Task: estimate the r²SCAN+rVV10 result for YbAgSb2 (P4/nmm).
Answer: heat of formation -0.62 eV atom⁻¹